Calculated properties

- amorphous Si81N19 at 2.513 g/cm³: r2SCAN+rVV10 (remark: a learned potential made the glass) harmonic vibrational heat capacity per unit mass at 100 K 0.264 J g⁻¹ K⁻¹, harmonic vibrational heat capacity per unit mass at 150 K 0.429 J g⁻¹ K⁻¹, harmonic vibrational heat capacity per unit mass at 200 K 0.558 J g⁻¹ K⁻¹, harmonic vibrational heat capacity per unit mass at 250 K 0.653 J g⁻¹ K⁻¹, harmonic vibrational heat capacity per unit mass at room temperature 0.722 J g⁻¹ K⁻¹, harmonic vibrational heat capacity per unit mass at 400 K 0.811 J g⁻¹ K⁻¹
- Cu3Ag2Ga8 (space group P2/m): r²SCAN density of states at the Fermi energy 0.30 per eV per atom